We ran r²SCAN+U on Zn3Mn5O8 (space group No. 81) and found that its cell volume (16 atoms) is 203.2 Å³. We ran DFT (LDA) on antiperovskite Sr3SnO and found that its conventional cell volume (5 atoms) is 126.9 Å³ and its volume per atom is 25.38 Å³. We ran r²SCAN+rVV10 on Al2WSiON4 (space group P3m1) and found that its cell volume (9 atoms) is 88.11 Å³. We ran PBE0 on Ag2GeS3 (space group Cmc21) and found that its cell volume (24 atoms) is 543.8 Å³ and its volume per atom is 22.66 Å³.